Within r2SCAN meta-GGA, NiY8Se4S3 in R-3m is found to have a formation energy relative to the convex hull of 4 meV atom⁻¹, a cohesive energy of 5.48 eV/atom, a N(E_F) of 0.33 per eV per atom, a Sommerfeld constant without mass enhancement of 12.3 mJ/(mol K²) and a density of 5.36 g/cm³.
Within r²SCAN+rVV10, harmonic, at constant volume, Ag4CuI5 in I-4 (element: Ag) is found to have a lattice specific heat at 298 K in the harmonic approximation (r2SCAN) of 245 J/(mol K).
RuMn3Cu3CaO12 in R-3 was studied in r²SCAN+U, where its formation energy relative to the convex hull equals 13 meV atom⁻¹, its N(E_F) equals 0.16 per eV per atom, its Sommerfeld constant without mass enhancement equals 7.6 mJ/(mol K²) and its density equals 5.90 g/cm³.
Within r²SCAN+rVV10, harmonic, at constant volume, CuBa10B5N12 in C2/m is found to have a lattice specific heat at 298 K in the harmonic approximation (r2SCAN) of 549 J/(mol K).